We ran r2SCAN meta-GGA on Ca3GeSi2O9 (P-1) and found that its electron effective mass m* is 0.52 m_e.
We ran r2SCAN meta-GGA on intermetallic TmAuIn (#189) and found that its bulk elastic modulus is 98 GPa.
When intermetallic HfZrZn2In (#38) is calculated with r2SCAN meta-GGA, the d_NN(Zn–Zn) is 2.50 Å, the Zn–In nearest-neighbor distance is 2.73 Å, the Hf–Zn nearest-neighbor distance is 2.85 Å and the Zr–Zn nearest-neighbor distance is 2.88 Å.
When a Hg0.5Zn0.5S0.0625Se0.9375/GaP0.375Sb0.625 heterostructure, (110) orientation, at the in-plane lattice constant of In0.875Al0.125P is calculated with HSE06 + SOC, the valence band lineup (Hg0.5Zn0.5S0.0625Se0.9375 measured from GaP0.375Sb0.625) is -0.804 eV, the theoretical band gap E_g of Hg0.5Zn0.5S0.0625Se0.9375 is 0.873 eV and the theoretical band gap E_g of GaP0.375Sb0.625 is 1.049 eV.
We ran r2SCAN+U on the strontium vanadium oxide Sr3V2O6 (#2) and found that its bulk elastic modulus is 121 GPa.
We ran HSE06 hybrid DFT on BaCdPoO (#186) and found that its theoretical band gap E_g is 1.6 eV.
When perovskite NaMnF3 is calculated with r2SCAN+U, the principal component of the electric field gradient at the sodium site is -0.80 ×10²¹ V/m², the sodium electric field gradient (EFG) asymmetry parameter is 0.62, the abs(C_Q) for Na is 2.01 MHz, the Na NQR frequency ν_NQR (highest line) is 1.07 MHz, the principal component of the electric field gradient at the manganese site is 1.15 ×10²¹ V/m² and the manganese electric field gradient (EFG) asymmetry parameter is 0.14.
We ran r2SCAN meta-GGA on Ni2NbAl (Fm-3m) and found that its average volume per atom is 13 Å^3/atom.
We ran HSE06 hybrid DFT on Mn3Sb5O9I3 (#2) and found that its theoretical band gap E_g is 3.2 eV.
When the copper zinc tungsten oxide CuZn3W4O16 (#3) is calculated with r2SCAN+U, the spontaneous magnetization is 0.044 T.
We ran r2SCAN+rVV10 on BaIn2Te2S2 (011) (#66) (top layer Te, then S) and found that its outward relaxation of surface Te atoms relative to the slab center is 0.22 Å.
When the neptunium rhodium germanide NpRh2Ge2 (#139) is calculated with optB86b-vdW, the density of states within about 0.2 eV of the Fermi energy is 1.554 states/eV per atom, the DOS spin polarization near E_F is 70.57 % and the largest single-site spin moment (m_max) is 3.756 μB.
When BaYb6Si7O24 (#11) is calculated with r2SCAN meta-GGA, the magnetization M is 0.1 μ_B/atom.
When BaFe2Se3 (Pnma) is calculated with HSE06+D3, the formation energy from the elements is -1.2 eV/atom.
When In4Al2NSbAs4 (#6) (+1% strain applied along the [100] axis) is calculated with r2SCAN meta-GGA, the elastic strain energy is 0.663 meV per atom and the σ_uniaxial (tensile > 0) is 0.868 GPa.
We ran r2SCAN meta-GGA on LaIrSiH (#129) and found that its principal component of the electric field gradient at the lanthanum site is -2.43 ×10²¹ V/m², its lanthanum electric field gradient (EFG) asymmetry parameter is 0.00, its abs(C_Q) for La is 12.1 MHz and its La NQR frequency ν_NQR (highest line) is 2.59 MHz.
We ran r2SCAN+U on Gd2V2O7 (Fd-3m) and found that its magnetization M is 0.2 μ_B/atom.
When intermetallic TiV8 (#139) is calculated with r2SCAN meta-GGA, the unscreened plasma energy of the conduction electrons is 4.13 eV, the ħω of the lowest plasmon is 9.41 eV, the solar absorptance at zero transmittance is 35 %, the fraction of daylight transmitted by a 10-nm-thick film is 16 % and the interband ε_2 averaged over 800–2500 nm is 49.
When PbAlBrCl4 (C2/m) is calculated with r2SCAN+rVV10, the average volume per atom is 33 Å^3/atom.
When VMnAl2 (P4/mmm) (-3% biaxial strain in the (001) plane) is calculated with DFT (PBEsol), the average volume per atom is 13 Å^3/atom.
We ran r2SCAN meta-GGA on amorphous Fe62B26Co12 (remark: a learned potential made the glass) and found that its harmonic specific heat at 100 K is 0.227 J g⁻¹ K⁻¹, its harmonic specific heat at 150 K is 0.332 J g⁻¹ K⁻¹, its harmonic specific heat at 200 K is 0.398 J g⁻¹ K⁻¹, its harmonic specific heat at 250 K is 0.441 J g⁻¹ K⁻¹, its harmonic specific heat at 300 K is 0.470 J g⁻¹ K⁻¹ and its harmonic specific heat at 400 K is 0.504 J g⁻¹ K⁻¹.
We ran HSE06 hybrid DFT on a neutral O monovacancy in lanthanum silver oxide LaAgO2 (#166) (under oxygen-rich conditions) and found that its formation energy E_f is 4.1 eV.
We ran r2SCAN meta-GGA on the lanthanum hafnium niobium oxide LaHfNbO5 (#29) and found that its energy relative to the most stable decomposition products is 45 meV per atom.
When intermetallic Mg2Ag5Zn5 (#12) is calculated with r2SCAN meta-GGA, the product of resistivity and electron mean free path along the least favourable axis is 13.4 ×10⁻¹⁶ Ω m².
When Ba2P2Se6 (P21/c) is calculated with r2SCAN+rVV10 and r2SCAN, the α_e is 1.95, the electron polaron binding energy is 33 meV, the m*_pol (electron) is 1.3 m_e and the average LO phonon energy is 17 meV.
We ran r2SCAN+rVV10 on EuSn5I12 (C2/m) and found that its magnitude of the Eu spin magnetic moment with spin-orbit coupling is 6.89 μB and its total spin mag. moment incl. SO coupling is 6.98 μB per formula unit.
When Na5Co2S5 (I4mm) is calculated with r2SCAN meta-GGA, the shear modulus μ is 14.7 GPa, the elastic modulus (E) is 38.3 GPa, the Poisson's ratio σ is 0.30, the ρ is 2.63 g/cc, the bulk modulus under hydrostatic loading is 31.8 GPa and the universal anisotropic index is 0.29.
We ran r2SCAN+rVV10 on CaSbSe2F (#129) and found that its mean Bader charge on calcium atoms is 1.62 e, its mean Bader charge on antimony atoms is 1.01 e, its mean Bader charge on selenium atoms is -0.88 e and its mean Bader charge on fluorine atoms is -0.86 e.
We ran HSE06 hybrid DFT on Ba2MoO3F4 (#9) and found that its high-frequency relative permittivity is 2.97, its refractive index n is 1.72, its n_max − n_min is 0.156, its normal-incidence reflectivity from ε_∞ is 0.070 and its electronic part of the polarisability (α_el) is 14.8 Å³ per formula unit.
When holes in Dy2CdGe2 (P4/mbm) is calculated with r2SCAN + SOC (remark: The undoped crystal's own electrons and holes change the coefficient by 10 μV/K or more up to 10²¹ per cm³ at 300 K, up to 10²¹ at 600 K and up to 10²¹ at 900 K, and the second set's often at heavier doping and lower temperature too. Those values hang on the overlap, and on giving electrons and holes the same relaxation time. r2SCAN can close a real gap. In the DFT code and without spin-orbit coupling, HSE06 gives these bands no gap), the thermoelectric power (TEP) at 600 K with doping of 1e+18 per cubic centimetre is 2 μV/K, the thermoelectric power (TEP) at 600 K with doping of 1e+19 per cubic centimetre is 2 μV/K, the thermoelectric power (TEP) at 600 K with doping of 1e+20 per cubic centimetre is 2 μV/K and the thermoelectric power (TEP) at 600 K with doping of 1e+21 per cubic centimetre is 2 μV/K.
We ran r2SCAN meta-GGA on Zr3NiN (Cmcm) and found that its a is 3.310 Å, its unit-cell edge length b is 11.10 Å, its unit-cell edge length c is 8.795 Å, its ρ is 7.123 g/cc and its avg. NN distance r_NN is 2.355 Å.
When a Ba monovacancy in BaGeSi3O9 (#188) (at the allowed chemical potentials that minimize its formation energy) is calculated with r2SCAN with HSE06 band edges (remark: further charges may be stable), the ΔE_f(q = -1) with the Fermi energy at the VBM is 5.79 eV and the ΔE_f(q = -2) with the Fermi energy at the VBM is 7.69 eV.